formula  symmetry  system  theory  result
AgIn2AsS2  I-4m2  at 4 GPa  DFT-HSE06  lowest optical phonon at the zone centre (negative if imaginary) 35.11 cm⁻¹
Na6H4ClF  C2/m  -  DFT-PBEsol  lowest optical phonon at the zone centre (negative if imaginary) 82.08 cm⁻¹; mean electronic relative permittivity 2.861; long-wavelength refractive index (mean over directions) 1.691
MoSi2-type Au<sub>2</sub>Al  -  -0.8% strain applied along the [110] axis  PET-OMat-S (machine-learned potential)  lowest optical phonon at the zone centre (negative if imaginary) 72.65 cm⁻¹
monoclinic ordered Pb<sub>2</sub>HgSe<sub>2</sub>Te<sub>0.5</sub>S<sub>0.5</sub>  Cm  -  DFT-PBEsol  lowest optical phonon at the zone centre (negative if imaginary) 12.42 cm⁻¹